Crystal	Space group	Functional	Remark	Magnetic moment [μB/atom]
NaFe3O5	Pnnm	r2SCAN+U	-	0.00
BaNi2HfO6	Pm, No. 6	r2SCAN+U	the magnetic order is undecided	0.00
TiTa2AgZnSn2Ge	Pmm2, No. 25	r2SCAN	-	0.00
tristrontium tungstate (Sr3WO6)	P21/c, No. 14	HSE06	-	0.00
Y4Cu6MnS10	P-1	r2SCAN	-	0.00
iron(III) selenate (Fe2(SeO4)3)	R-3, No. 148	r2SCAN+U	-	0.00
MgSn4Te5	C2/m	r2SCAN+rVV10	-	0.00
CsCeP4O12	P21, No. 4	r2SCAN+U	-	0.06
PbMn2STe2	Imm2, No. 44	HSE06	not the ground state	1.67
Ce5Rh4	Pnma, No. 62	r2SCAN	-	0.50
NaEu4S5	I4/m	r2SCAN+rVV10	-	2.70
Y8GeSb5	I-4, No. 82	r2SCAN+rVV10	-	0.33
C8H24Cl2CuN4O8	P-1, No. 2	PBEsol	-	0.02
Na3PuBr7	Cm, No. 8	r2SCAN+rVV10	-	0.36
Ag2S	P212121	r2SCAN+rVV10	-	0.00
V4SnTe8	F-43m, No. 216	LDA	-	0.32